First-principles data

According to r²SCAN, SrBiO3 (R3) has a basal-plane hole effective mass of 11 m0 and a hole eff. mass (c direction) of 32 m0.
At the HSE level, Bi₂SbAs (R-3m) shows a calculated energy gap of 0.00 eV.
At the r²SCAN level, the (210) surface plane of GdZn (Pm-3m) shows a work function φ of 3.35 eV.
According to r²SCAN, TiTa₅Ir₂ (P-4m2) has an intraband plasma frequency Ωp of 3.9 eV, a square root of the mean-square Fermi velocity of 0.42 ×10⁶ m/s, an electronic density of states N(EF) for both spin directions of 0.55 per eV per atom, an electron–phonon mass-enhancement parameter λ of 0.35, a λtr of 0.38 and a phonon energy ħω where cumulative λtr(ω) reaches λtr/2 of 17 meV.
At the r2SCAN with HSE06 band edges level, a vacant H site (VH) in Na₂CuH₃ (Cmce) (8f (0, 0.16, 0.95)) (remark: further charges may be stable) shows a zero-phonon line for electron capture in charge state +1 of 1.90 eV, a Franck-Condon shift dFC for capture of an electron by a center of charge +1 of 0.62 eV, an average vibrational quantum for electron capture by a centre of charge +1 of 57 meV, a S (Huang–Rhys, lower bound) for e⁻ capture at q = +1 of 10.9, a classical activation energy for non-radiative electron capture by a centre of charge +1 of 0.65 eV and an emission peak energy for radiative electron capture in charge state +1 of 1.27 eV.
According to r2SCAN+rVV10, SrLaZnRuO6 (Pc) has a maximum local magnetic moment of 1.55 Bohr magnetons, a saturation magnetisation μ_0M_s of 0.00 T and an energy by which FM order is favored over the best competing order of -18 meV per magnetic atom.
According to SG4, Mg₂SiGeAs₄ (I-4) has a volume of 23.8 Å^3/atom.
According to evGW@r2SCAN, La₄Y₃AlO₁₂ (P-1) (under biaxial strain of +2.4% in the (100) plane) has a calculated Eg (direct) of 7.771 eV.
According to r²SCAN, V (Im-3m) has an average on-site force constant of V of 105 N/m.
According to r²SCAN, the (100) surface plane of KTlO (C2/m) (top layer K, then Tl) has a surface energy γ of 0.17 J/m2.
According to r2SCAN+rVV10, K₃SrMg₂Cl₉ (P-3m1) has a volume of 27.5 Å^3/atom.
According to HSE, Mg₈Al₈PO₈N₇ (P1) has a calculated energy gap of 3.66 eV.
At the HSE12s level, the (11-20) surface plane of PdNiIn₃ (P-3m1) (4.4 Å thick) shows a work function φ of 4.36 eV.
According to r²SCAN, NaLiIrCl₆ (P-31c) has an EFG tensor eigenvalue Vzz for Na of -0.22 ×10²¹ V/m², a (Vxx − Vyy)/Vzz at the Na site of 0.00, an absolute value of the nuclear quadrupole coupling constant of sodium of 0.560 MHz, a maximum sodium nuclear quadrupole resonance (NQR) frequency of 0.280 MHz, an EFG tensor eigenvalue Vzz for Li of 0.02 ×10²¹ V/m² and an EFG tensor eigenvalue Vzz for Cl of 20.8 ×10²¹ V/m².
According to r2SCAN+rVV10, Cs₃ZnI₅ (Pnma) has a Bader volume averaged over Cs sites of 40.4 Å^3, a Bader volume averaged over Zn sites of 14.9 Å^3 and a Bader volume averaged over I sites of 54.8 Å^3.
According to r2SCAN+SOC, holes in the valence band of SrLa₃MgAlO₈ (Amm2) has a Seebeck coefficient α for a doping density of 1e+18/cm³ at 600 K of 774 μV/K, a Seebeck coefficient α for a doping density of 1e+19/cm³ at 600 K of 576 μV/K, a Seebeck coefficient α for a doping density of 1e+20/cm³ at 600 K of 378 μV/K and a Seebeck coefficient α for a doping density of 1e+21/cm³ at 600 K of 185 μV/K.